A15 Nb3Au, +1.5% biaxial strain in the (111) plane
functional: HISS
lowest optical-branch frequency at the BZ center (negative for an imaginary mode): 73.14 cm⁻¹

Cd4SeS3 [R3m]
functional: r2SCAN+rVV10
max. phonon frequency: 298 cm⁻¹
mean phonon frequency: 162 cm⁻¹
Debye temperature from the first moment of the phonon density of states: 310 K
widest phononic band gap: 34 cm⁻¹
zero-point vibrational energy: 30.1 meV per atom
constant-volume specific heat (Cv, 298 K): 0.299 J g⁻¹ K⁻¹

ScSiS3 [R-3]
functional: HSE06+D3
ρ: 2.593 g/cm3
average nearest-neighbour interatomic distance: 2.231 Å
a-axis lattice constant: 6.189 Å
c lattice constant: 19.60 Å
first-shell ⟨d⟩ at the S site: 2.135 Å

Ba2CrSbO6 [Fm-3m]
functional: r2SCAN+U
averaged Ba self-IFC: 140 N/m
averaged Cr self-IFC: 248 N/m
averaged Sb self-IFC: 538 N/m
averaged O self-IFC: 171 N/m

Nb5B2S2 [Cmce]
functional: DFT-r2SCAN
unscreened free-carrier plasma energy ħω_p: 3.48 eV
smallest principal value of unscreened ħω_p: 2.56 eV
lowest bulk plasmon energy: 22.35 eV
total solar absorptance of an opaque surface: 42 %
luminous transmittance T_lum for a 10 nm thin film: 23 %
energy width ΔE of the hyperbolic window: 0.00 eV

Bi2SeS2 [R-3m]
functional: strained cells' stresses (r2SCAN+D4)
longitudinal modulus used as AMSET input: 57 GPa

C12H8Cl2FeO4S8 [P-1]
functional: r2SCAN+rVV10
CBM effective mass: 1.70 m_e

SiAs4Se8 [F-43m], native Si interstitial, in the growth that favours it most
functional: r2SCAN+rVV10 with HSE06 band edges
remark: further charges may be stable
E_form at the VBM (q = +4): 0.42 eV
E_form at the VBM (q = +3): 0.90 eV
E_form at the VBM (q = +2): 1.25 eV
E_form at the VBM (q = +1): 2.27 eV
E_form at the VBM (q = 0): 3.30 eV

MgH2Se2O8(011) slab [P21/c], terminated by O (out of HO), with a half-occupied layer of O, Se, H, H (out of HO) and 2 O beneath, from the bulk band edges
functional: DFT-r2SCAN
VBM depth below vacuum: 9.01 eV

PdNb2O6 [C2/c], at 300 K
functional: DFT-r2SCAN
50% thermal conductivity accumulation frequency at 100 nm grain size: 83 cm⁻¹
90% thermal conductivity accumulation frequency at 100 nm grain size: 248 cm⁻¹

C14H16CuN6S2 [Cmc21]
functional: r2SCAN+rVV10
E_above_hull: 197 meV per atom
cohesive energy: 4.76 eV per atom
ρ: 1.60 g/cm3

YNi2Si [Pnma], (101) surface
functional: DFT-r2SCAN
meta-GGA (r2SCAN) adsorption energy for *O: -1.81 eV

Ba2RhCu [Amm2]
functional: DFT-r2SCAN
unscreened free-carrier plasma energy ħω_p: 1.84 eV
smallest principal value of unscreened ħω_p: 1.32 eV
lowest bulk plasmon energy: 7.11 eV
total solar absorptance of an opaque surface: 50 %
luminous transmittance T_lum for a 10 nm thin film: 31 %
energy width ΔE of the hyperbolic window: 0.00 eV

Mg3Mo2O8(SeO3) [P-1]
functional: DFT-r2SCAN
rigidity modulus: 51.1 GPa
Young's modulus: 132 GPa
Poisson's ratio (μ): 0.29
ρ: 4.20 g/cm3
bulk modulus B: 104 GPa
A_U: 0.30

BiSb3Te6 [Cm]
functional: r2SCAN with spin–orbit coupling
remark: The undoped crystal's own electrons and holes change the coefficient by 10 μV/K or more up to 10¹⁸ per cm³ at 300 K, up to 10¹⁹ at 600 K and up to 10²⁰ at 900 K, and the second set's often at heavier doping and lower temperature too. Those values hang on the gap, and on giving electrons and holes the same relaxation time. r2SCAN usually makes a gap too narrow. HSE06 gives these bands a gap of 0.12 eV
thermoelectric power of the undoped crystal at room temperature: 55 μV/K
thermoelectric power of the undoped crystal at 600 K: 46 μV/K
thermoelectric power of the undoped crystal at 900 K: 33 μV/K

CoNi6Al [P4/mmm]
functional: DFT-r2SCAN
plasma energy: 4.67 eV
Fermi velocity v_F (rms): 3.68 ×10⁵ m/s
ρλ: 10.9 ×10⁻¹⁶ Ω m²
minimum plasma frequency: 4.07 eV
max. plasma freq.: 4.95 eV
best-axis ρλ: 9.83 ×10⁻¹⁶ Ω m²